Simulation summary

compound, symmetry, case, theory, calculated G0W0 direct quasiparticle gap [eV]
Ca4Al5O10(AsO4), Cm, gap: G0W0, G0W0 from r2SCAN, 6.90